Calculated properties

orthorhombic ordered Sc0.5Al0.5N [#26] | DFT-r2SCAN | maximum longitudinal piezoelectric coefficient e_33* 3.20 C/m² | largest longitudinal piezoelectric charge coefficient 70.4 pC/N | highest shear-mode piezoelectric charge coefficient 78.1 pC/N | magnitude of d_h 21.4 pC/N | maximum g_33 over all directions 175 mV m/N | maximum piezoelectric coupling k² for the thickness mode 34.1 %
rhombohedral ABBF (NH4Be2(BO3)F2) [#146] | r2SCAN+rVV10 and r2SCAN | maximum longitudinal piezoelectric coefficient e_33* 0.22 C/m² | largest longitudinal piezoelectric charge coefficient 6.3 pC/N | highest shear-mode piezoelectric charge coefficient 4.9 pC/N | magnitude of d_h 6.4 pC/N | maximum g_33 over all directions 157 mV m/N | maximum piezoelectric coupling k² for the thickness mode 3.5 %
tetragonal MnCu2GeS4 [#121] | r2SCAN and HSE06 | maximum longitudinal piezoelectric coefficient e_33* 0.15 C/m² | largest longitudinal piezoelectric charge coefficient 1.8 pC/N | highest shear-mode piezoelectric charge coefficient 3.3 pC/N | magnitude of d_h 0.0 pC/N | maximum g_33 over all directions 22.8 mV m/N | maximum piezoelectric coupling k² for the thickness mode 0.2 %
monoclinic Mo2CaBa3O9 [#5] | r2SCAN+U and HSE06 | maximum longitudinal piezoelectric coefficient e_33* 1.13 C/m² | largest longitudinal piezoelectric charge coefficient 5.3 pC/N | highest shear-mode piezoelectric charge coefficient 9.1 pC/N | magnitude of d_h 7.7 pC/N | maximum g_33 over all directions 20.0 mV m/N | maximum piezoelectric coupling k² for the thickness mode 2.1 %